{"compound": "orthorhombic Ta₂Pd₃Pt₃", "space_group": "Pmmm", "method": "PBEsol", "unit cell volume (Z = 1) [Å³]": 121.2}